DFT results

Mo6Cr7 intermetallic [R-3m], (10-11) face, 8.2 Å film | DFT (PBEsol) | average nearest-neighbor distance 2.371 Å | slab thickness between the outermost nuclei 7.045 Å | smallest interatomic separation 2.152 Å
copper gallium oxide (CuGa2O4) [I41/amd] | DFT (r2SCAN) | rigidity modulus 73.0 GPa | Young's modulus of elasticity 194 GPa | Poisson ratio (ν) 0.33 | mass per unit volume 6.21 g/cm³ | bulk modulus (K) 181 GPa | Ranganathan–Ostoja-Starzewski anisotropy index 0.51; vs experiment: CuGa2O4 (spinel, Fd-3m): density 6.17 g/cm³ (X-ray density)
LaY2PdPt2Sn3 [Amm2] | DFT (r2SCAN) | mean atomic volume 22.5 Å³ per atom
Y10Ge3As3 [P-62m] | DFT (r2SCAN) | stiffness coefficient c11 162 GPa | stiffness coefficient c12 51.0 GPa | stiffness coefficient c13 38.9 GPa | stiffness coefficient c33 120 GPa | stiffness coefficient c44 49.7 GPa
Sc4MgRh2Pd intermetallic [R-3m] | DFT (r2SCAN) | zz component of the Pd electric-field-gradient tensor in its principal axis system 1.55 ×10²¹ V/m² | asymmetry parameter η of the Pd EFG tensor 0.00 | magnitude of CQ(Pd) 24.7 MHz | maximum palladium nuclear quadrupole resonance (NQR) frequency 7.42 MHz
MgSb2Te4 [R-3m] | DFT (r2SCAN) | rigidity modulus 15 GPa | Young's modulus of elasticity 36 GPa
BAsSe3 [C2/m] | r2SCAN+rVV10 | magnetic moment 0.00 μ_B/atom
YO [R-3m] | DFT (r2SCAN) | spectral reflectance R(λ) at 450 nm 45 % | spectral reflectance R(λ) at 550 nm 45 % | spectral reflectance R(λ) at 633 nm 39 % | spectral reflectance R(λ) at 650 nm 38 %
C14H8N4S6 [P-1] | r2SCAN+rVV10 shifted to the HSE06 gap | n∞ 2.01 | high-frequency dielectric constant 4.03 | n(589 nm) 2.04 | long-wavelength refractive-index anisotropy 0.475 | birefringence Δn at 589 nm 0.580 | direct absorption edge (α = 1 μm⁻¹) 1.28 eV
Yb4Rh7As6 [Im-3m] | DFT (r2SCAN) | formation energy from the elements -1.00 eV/atom
Rb2FeCl4 [I4/mmm] | hybrid DFT (HSE06) | theoretical VBM–CBM gap 3.97 eV
lithium tin iodide (LiSn2I5) [C2], -1% uniaxial strain along [100] | mBEEF (remark: doubtful: the cell may not be fully relaxed) | strain energy 0.408 meV atom⁻¹